Computed values

Formula & Space group & Method & Result \\
\hline
Zr8Rh4Cu4InSn7 & P2 & r2SCAN & conventional cell volume (Z = 1) 492.7 Å³ \\
BaIrIn2 & Cmcm & r2SCAN & unit cell volume (16 atoms) 421.4 Å³ \\
trigonal Mg2Cd2Se3Te & #156 & r2SCAN & unit cell volume 234.2 Å³; number of formula units Z 1 \\
trigonal FeVOF5 & #144 & PBE+U & unit cell volume (24 atoms) 328.3 Å³ \\
ScNiSi & Pnma & PBE & unit-cell volume (12 atoms) 179.5 Å³ \\
rhombohedral Ni3Fe & #166 & SevenNet-0 (machine-learned potential) & cell volume V (hexagonal axes) 131.4 Å³; number of atoms in the cell 12; volume per atom 10.95 Å³ \\
orthorhombic LaAlTa2O8 & #44 & HSE06 & conventional cell volume (24 atoms) 314.7 Å³ \\
monoclinic AsNO & #9 & PBEsol & unit cell volume (12 atoms) 181.9 Å³; volume per atom 15.16 Å³ \\
trigonal In2AlP2As & #156 & PBEsol & unit-cell volume 147.1 Å³; number of atoms in the cell 6 \\
rhombohedral InSnBi7 & #166 & r2SCAN & volume of the unit cell (hexagonal axes) 2000 Å³; number of atoms in the cell 54 \\
NiAs-type TiS & - & r²SCAN+SOC & volume of the unit cell (4 atoms) 59.31 Å³ \\
monoclinic Ag3Mg2PtO6 & #12 & r2SCAN & unit cell volume (Z = 2) 299.8 Å³ \\
orthorhombic Ga5Al3Sb4As4 & #38 & PBEsol & cell volume V 821.3 Å³; number of formula units Z 2; volume per atom 25.66 Å³ \\
tetragonal Cd4SnSe5 & #139 & PET-OMat-S (machine-learned potential) & volume of the unit cell (20 atoms) 490.1 Å³ \\
monoclinic LuOAt & #12 & r²SCAN+D4 & volume of the unit cell 622.6 Å³; number of formula units Z 8 \\
tetragonal NaAg3Hg2Ge2S8 & #81 & r2SCAN & cell volume V 377.8 Å³; number of formula units Z 1; volume per atom 23.61 Å³ \\
CsAu2Cl2I & P21/m & PBEsol & volume of the unit cell 363.6 Å³; number of formula units Z 2; volume per atom 30.30 Å³ \\
AgGaSnSe4 & I-4 & r²SCAN+rVV10 & conventional cell volume 373.8 Å³; number of atoms in the cell 14 \\
tetragonal HfZr2Pd & #129 & r2SCAN & cell volume (Z = 2) 164.3 Å³ \\
tetragonal TaMnPd6 & #123 & r2SCAN & cell volume V (8 atoms) 120.5 Å³; volume per atom 15.06 Å³ \\
cubic Sr2AuP & #225 & r2SCAN & volume of the conventional unit cell (Z = 4) 424.8 Å³; volume per atom 26.55 Å³ \\
trigonal Hg2Cd2S3Se & #156 & PBEsol & volume of the conventional unit cell 207.0 Å³; number of atoms in the cell 8 \\
monoclinic RbMn3O6 & #8 & r2SCAN & volume of the unit cell (20 atoms) 291.4 Å³; volume per atom 14.57 Å³ \\
CaMg6Y2 & P6/mmm & MACE-MPA-0 (machine-learned potential) & cell volume V (9 atoms) 246.1 Å³; volume per atom 27.34 Å³ \\
trigonal Ti4In2CN & #164 & r2SCAN & unit cell volume (8 atoms) 117.4 Å³; volume per atom 14.68 Å³ \\
tetragonal Ni21Cd2In4SbN7 & #123 & r2SCAN & unit cell volume (Z = 1) 396.6 Å³; volume per atom 11.33 Å³ \\
rhombohedral Ga2B2N3Sb & #160 & r2SCAN & unit cell volume (hexagonal axes) 283.7 Å³; number of atoms in the cell 24 \\
monoclinic Na4Zn2TiSnS2Se6 & #8 & PBEsol & volume of the conventional unit cell 777.3 Å³; number of atoms in the cell 32 \\
sanmartinite (ZnWO4) & - & PBE & cell volume V 137.2 Å³; number of atoms in the cell 12; volume per atom 11.44 Å³ \\
trigonal BaSi2 & - & PET-OMAD-S (machine-learned potential) & cell volume V 73.72 Å³; number of formula units Z 1 \\
rhombohedral Ga5NP2As2 & #160 & r2SCAN & conventional cell volume (hexagonal axes) 581.9 Å³; number of atoms in the cell 30; volume per atom 19.40 Å³ \\
GaAlP2 & P-4m2 & HSE06 & unit-cell volume 81.84 Å³; number of atoms in the cell 4 \\